Calculated properties

Ir2WSi2 (space group P-3m1); OFR2; cell volume (Z = 1): 73.78 Å³